At the r2SCAN+rVV10 level, CsGd2CuS4 [Cmcm, #63] shows a unit-cell volume of 781.4 Å³ and a number of atoms in the cell of 32. At the DFT (PBEsol) level, LiSr2ReO6 [I4/m] shows a unit-cell volume (20 atoms) of 242.0 Å³. At the PBEsol+D3 level, CsNa2As [Fm-3m, #225] shows a unit-cell volume of 443.2 Å³ and a number of atoms in the cell of 16. According to DFT (r2SCAN), CaSn3S4 [Pm-3m, #221] has a unit-cell volume (Z = 1) of 193.8 Å³. At the hybrid DFT (HSE06) level, Sc3Pd2GaSn3 [P-6, #174] shows a unit-cell volume of 180.4 Å³ and a number of atoms in the cell of 9. According to hybrid DFT (HSE06), Li4SiO4 [P-421c, #114] has a unit-cell volume of 176.6 Å³, a number of formula units Z of 2 and a volume per atom of 9.810 Å³. At the DFT (PBEsol) level, ScCuNiGe2 [I-4m2, #119] shows a unit-cell volume (Z = 2) of 149.7 Å³ and a volume per atom of 14.97 Å³. According to DFT (PBEsol), Sc4In2CN [P-3m1] has a unit-cell volume (Z = 1) of 138.9 Å³ and a volume per atom of 17.36 Å³. According to EAM (force field), Pd2Pt3Ag4 [Fmm2, #42] has a unit-cell volume (Z = 4) of 551.7 Å³ and a volume per atom of 15.32 Å³. At the DFT (PBE) level, K2Ni3Se4 [Fddd, #70] shows a unit-cell volume (72 atoms) of 1749 Å³. According to DFT (r2SCAN), MgNb4N3 [R-3m, #166] has a unit-cell volume (hexagonal axes) of 306.5 Å³, a number of formula units Z of 3 and a volume per atom of 12.77 Å³. According to vdW-DF3-opt2, tetragonal SiS2 [I-42d, #122] has a unit-cell volume of 258.6 Å³ and a number of atoms in the cell of 12. According to MS1, CdSc3O [Pm-3m] has a unit-cell volume of 88.25 Å³ and a number of atoms in the cell of 5. According to DFT (LDA), Ta3NbSe8 [R-3m, #166] has a unit-cell volume (hexagonal axes) of 758.1 Å³, a number of formula units Z of 3 and a volume per atom of 21.06 Å³. At the PET-OMat-S (machine-learned potential) level, MgHg2ZnSe4 [I-42m, #121] shows a unit-cell volume (16 atoms) of 446.3 Å³ and a volume per atom of 27.89 Å³. According to DFT (LDA), In4AlSb5 [Imm2] has a unit-cell volume of 652.3 Å³ and a number of formula units Z of 2. At the DFT (r2SCAN) level, MoCrB2 [Amm2, #38] shows a unit-cell volume of 74.56 Å³ and a number of formula units Z of 2. According to DFT (PBEsol), ZrCu2P2 [P-3m1] has a unit-cell volume (Z = 1) of 75.00 Å³. At the DFT (r2SCAN) level, BaAu3GaS4 [Pnna, #52] shows a unit-cell volume (Z = 4) of 961.9 Å³. According to DFT (r2SCAN), Na2BeS2 [Ibam] has a unit-cell volume of 366.4 Å³ and a number of atoms in the cell of 20. At the AM05 level, GeS2 [P41212] shows a unit-cell volume of 289.9 Å³, a number of formula units Z of 4 and a volume per atom of 24.16 Å³. According to DFT (PBEsol), Ga6Se7 [P21/m, #11] has a unit-cell volume (Z = 2) of 550.2 Å³ and a volume per atom of 21.16 Å³. According to DFT (r2SCAN), Mg4CuZn [I422, #97] has a unit-cell volume of 222.4 Å³, a number of atoms in the cell of 12 and a volume per atom of 18.53 Å³. At the MACE-MPA-0 (machine-learned potential) level, LaAuSb2 [P4/nmm, #129] shows a unit-cell volume of 213.3 Å³ and a number of formula units Z of 2. At the PET-OMat-S (machine-learned potential) level, CoIr [P4/mmm] shows a unit-cell volume of 25.22 Å³ and a number of formula units Z of 1. At the hybrid DFT (HSE06) level, InAl4P2Sb3 [Cm, #8] shows a unit-cell volume (20 atoms) of 525.2 Å³. According to vdW-DF2, CaCu5-type LaCo5 [P6/mmm, #191] has a unit-cell volume (6 atoms) of 94.49 Å³. According to r2SCAN+rVV10, KBi2 [Fd-3m, #227] has a unit-cell volume (24 atoms) of 846.2 Å³. According to DFT (r2SCAN), K4BeAs2 [R-3m, #166] has a unit-cell volume (hexagonal axes) of 720.9 Å³ and a number of atoms in the cell of 21. At the DFT (PBEsol) level, W2IrRh [Cmmm, #65] shows a unit-cell volume of 116.9 Å³, a number of atoms in the cell of 8 and a volume per atom of 14.62 Å³. At the hybrid DFT (HSE06) level, La6InGa2 [P-62m, #189] shows a unit-cell volume of 286.1 Å³ and a number of formula units Z of 1. At the DFT (r2SCAN) level, NaHfI5 [Cmmm] shows a unit-cell volume of 727.0 Å³, a number of formula units Z of 2 and a volume per atom of 51.93 Å³.